1. O6Pb3Ti (Cmc21), n-type conduction: HSE06+SOC Seebeck coefficient (1e+18 cm⁻³ doping, 300 K) -436 uV/K, Seebeck coefficient (1e+19 cm⁻³ doping, 300 K) -244 uV/K, Seebeck coefficient (1e+20 cm⁻³ doping, 300 K) -92 uV/K, Seebeck coefficient (1e+21 cm⁻³ doping, 300 K) -27 uV/K